Calculated properties

| crystal | space group | theory | oxygen adsorption energy calculated with the RPBE functional [eV] | ΔE_OOH* (RPBE) [eV] | RPBE adsorption energy of O relative to that of OOH [eV] |
|---|---|---|---|---|---|
| tetragonal Pt$_4$Ag$_5$ (301) surface | I4/mmm | RPBE | 1.649 | 3.83 | -2.18 |